| compound | theory | valence band lineup (GaSe measured from ZnS) [eV] | conduction band lineup (GaSe measured from ZnS) [eV] |
|---|---|---|---|
| P-6m2 GaSe(0001) on P63mc ZnS(0001)A [4H polytype] | r2SCAN+rVV10 with HSE06 band edges | 1.48 | -0.181 |